First-principles data

With r2SCAN+rVV10 with HSE06 band edges, we obtain for Rh(111) in contact with diamond-structured C(111) an electron barrier of 4.00 eV. With r2SCAN+rVV10 with HSE06 band edges, we obtain for P6/mmm LaGa2(0001) on P63/mmc GaSe(0001), fit 2 (remark: this method failed a lab check: a barrier's change between two metals on one substrate) an electron barrier of 0.816 eV and a hole barrier of 0.977 eV. With r2SCAN+rVV10 with HSE06 band edges, we obtain for a film of orthorhombic Pd₂B(010) on cubic CaTe(100) (remark: this method failed a lab check: a barrier's change between two metals on one substrate) an electron barrier of 0.83 eV and a hole barrier of 1.19 eV. Calculations on the a-Al₀.₅Si₀.₅O₁.₀₇N₀.₄₆/GaN heterojunction with r2SCAN with hybrid band edges (remark: a learned potential made the glass; this method failed a lab check: barrier for electrons) yield an electron barrier of 2.84 eV.